First-principles data

C8H8BF2LiN2O4 in P2_1/m, No. 11
functional: r2SCAN+rVV10
distance to the next valence band: 0.00 eV

Cs2SeS in P21/c
functional: r2SCAN+rVV10
distance to the next valence band: 0.00 eV

BiAlF6 in R-3, No. 148
functional: r2SCAN
distance to the next valence band: 1.08 eV

Ag6Ge2O7 in P21
functional: r2SCAN
distance to the next valence band: 0.00 eV

Rb2SrPa2O7 in I4/mmm, No. 139
functional: r2SCAN
distance to the next valence band: 0.07 eV

CsLiNd2Se4 in Cmcm, No. 63
functional: r2SCAN+rVV10
distance to the next valence band: 0.00 eV

BaZn(SeO3)2 in P2_1/c, No. 14
functional: r2SCAN
distance to the next valence band: 0.00 eV

BaAgP in P-6m2
functional: r2SCAN+rVV10
distance to the next valence band: 0.00 eV

Ba2ZnO3 in C2/c
functional: r2SCAN
distance to the next valence band: 0.00 eV

PbMgF4 in Cmc21
functional: r2SCAN
distance to the next valence band: 0.00 eV

PbTmInBr6 in P-31c
functional: r2SCAN+rVV10
distance to the next valence band: 0.00 eV

K4La3PrS8 in R-3m, No. 166
functional: r2SCAN+rVV10
distance to the next valence band: 0.00 eV

Hf3ZrS8 in R-3m, No. 166
functional: r2SCAN+rVV10
distance to the next valence band: 0.00 eV

CsCu2AuS2 in C2/m, No. 12
functional: r2SCAN+rVV10
distance to the next valence band: 0.09 eV

CsBi2Br7 in P-1, No. 2
functional: r2SCAN+rVV10
distance to the next valence band: 0.00 eV

CsLa2CuSe4 in Cmcm, No. 63
functional: r2SCAN+rVV10
distance to the next valence band: 0.00 eV

C18H28N4O2S2Si in P-1
functional: r2SCAN+rVV10
distance to the next valence band: 0.12 eV

LiBeSb in P6_3mc, No. 186
functional: r2SCAN
distance to the next valence band: 0.05 eV

KAuSe in Cmcm, No. 63
functional: r2SCAN+rVV10
distance to the next valence band: 0.78 eV

CeAl4C4 in I4/m
functional: r2SCAN
distance to the next valence band: 0.00 eV

AgCuHgSiS4 in I-4
functional: r2SCAN
distance to the next valence band: 0.00 eV

FrH2Cl3 in C2/c
functional: r2SCAN+rVV10
distance to the next valence band: 0.09 eV

Zn2InSbO6 in R3, No. 146
functional: r2SCAN
distance to the next valence band: 0.00 eV

Al3O3N in Pnma, No. 62
functional: r2SCAN
distance to the next valence band: 0.03 eV

Cs2KAlSb2 in Ibam, No. 72
functional: r2SCAN+rVV10
distance to the next valence band: 0.12 eV

TlLaTiO4 in P4/nmm
functional: r2SCAN+rVV10
distance to the next valence band: 0.02 eV

PbAs2O4 in P2_1/c, No. 14
functional: r2SCAN
distance to the next valence band: 0.00 eV

Na2Ti3O7 in P21/m
functional: r2SCAN
distance to the next valence band: 0.00 eV

CsKGeS3 in C2/m, No. 12
functional: r2SCAN+rVV10
distance to the next valence band: 0.00 eV

Li2SO4 in Cmcm, No. 63
functional: r2SCAN
distance to the next valence band: 0.45 eV

RbSrBr3 in R-3
functional: r2SCAN+rVV10
distance to the next valence band: 0.00 eV

Mg2(OH)3Cl in Pnma, No. 62
functional: r2SCAN
distance to the next valence band: 0.00 eV